Computed values

Q: What does r²SCAN give for Cu2TiAl (space group Fm-3m)?
A: The Cu 3d PDOS per atom integrated over occupied states is 9.7, the barycentre of the filled part of the Cu 3d band referenced to the Fermi energy is -4.01 eV, the Ti 3d PDOS per atom integrated over occupied states is 3.1, the barycentre of the filled part of the Ti 3d band referenced to the Fermi energy is -2.36 eV, the Al 3p PDOS per atom integrated over occupied states is 2.9 and the barycentre of the filled part of the Al 3p band referenced to the Fermi energy is -3.66 eV.

Q: What does r²SCAN give for monoclinic Ag5Ga7 (space group C2/m)?
A: The Ag 4d PDOS per atom integrated over occupied states is 9.8, the barycentre of the filled part of the Ag 4d band referenced to the Fermi energy is -5.19 eV, the Ga 4s PDOS per atom integrated over occupied states is 1.2, the barycentre of the filled part of the Ga 4s band referenced to the Fermi energy is -5.99 eV, the Ga 4p PDOS per atom integrated over occupied states is 2.1 and the barycentre of the filled part of the Ga 4p band referenced to the Fermi energy is -3.92 eV.

Q: What does r²SCAN give for La2AgGa7 (space group P4mm)?
A: The Ga 4s PDOS per atom integrated over occupied states is 1.1, the barycentre of the filled part of the Ga 4s band referenced to the Fermi energy is -6.75 eV, the Ga 4p PDOS per atom integrated over occupied states is 2.1 and the barycentre of the filled part of the Ga 4p band referenced to the Fermi energy is -3.55 eV.

Task: estimate the r²SCAN+rVV10 result for orthorhombic C6H4N2O7U (space group P212121).
Answer: U 6d PDOS per atom integrated over occupied states 1.7, band center ε_6d − E_VBM of occupied U states -3.42 eV, U 5f PDOS per atom integrated over occupied states 2.6, band center ε_5f − E_VBM of occupied U states -1.61 eV, C 2p PDOS per atom integrated over occupied states 2.4 and band center ε_2p − E_VBM of occupied C states -5.43 eV

Task: estimate the r²SCAN result for hexagonal ErMn2 (space group P63/mmc).
Answer: Er 5d PDOS per atom integrated over occupied states 2.4, barycentre of the filled part of the Er 5d band referenced to the Fermi energy -1.71 eV, Mn 3d PDOS per atom integrated over occupied states 5.5 and barycentre of the filled part of the Mn 3d band referenced to the Fermi energy -3.23 eV

Task: estimate the r²SCAN result for orthorhombic Ge2Tc4Th (space group Cmmm).
Answer: Th 6d PDOS per atom integrated over occupied states 2.7, barycentre of the filled part of the Th 6d band referenced to the Fermi energy -2.74 eV, Th 5f PDOS per atom integrated over occupied states 0.5, barycentre of the filled part of the Th 5f band referenced to the Fermi energy -1.62 eV, Tc 4d PDOS per atom integrated over occupied states 6.1 and barycentre of the filled part of the Tc 4d band referenced to the Fermi energy -2.65 eV

Task: estimate the r²SCAN result for hexagonal Al3Ca3Si2Zn (space group P-62m).
Answer: Zn 3d PDOS per atom integrated over occupied states 9.9, barycentre of the filled part of the Zn 3d band referenced to the Fermi energy -7.82 eV, Al 3p PDOS per atom integrated over occupied states 2.6, barycentre of the filled part of the Al 3p band referenced to the Fermi energy -3.33 eV, Si 3p PDOS per atom integrated over occupied states 3.6 and barycentre of the filled part of the Si 3p band referenced to the Fermi energy -2.57 eV

Q: What does r²SCAN give for monoclinic Cu2La8Mg (space group C2/m)?
A: The La 5d PDOS per atom integrated over occupied states is 2.4, the barycentre of the filled part of the La 5d band referenced to the Fermi energy is -1.10 eV, the La 4f PDOS per atom integrated over occupied states is 0.1, the barycentre of the filled part of the La 4f band referenced to the Fermi energy is -0.84 eV, the Cu 3d PDOS per atom integrated over occupied states is 9.6 and the barycentre of the filled part of the Cu 3d band referenced to the Fermi energy is -3.19 eV.